Q: What does Meep, on r2SCAN give for rutile ruthenium dioxide?
A: The dense-line contrast of the mask is 99.8 % and the mask-induced best-focus difference between two pitches is 8.0 nm.